Computed values

PBEsol predicts that Sc8C2Bi3Pb (space group Amm2, no. 38) (remark: doubtful: it relaxed to a cell whose proportions differ from the given one's by over 8%) has a unit cell volume (Z = 2) of 593.1 Å³.